Compound, Symmetry, Functional, Result
Al₂PtNiCo₃Ti₃, Cm, r²SCAN, conventional cell volume (20 atoms) 266.2 Å³
La₆SiTe₅, C2/m, r2SCAN+rVV10, unit-cell volume (Z = 2) 799.7 Å³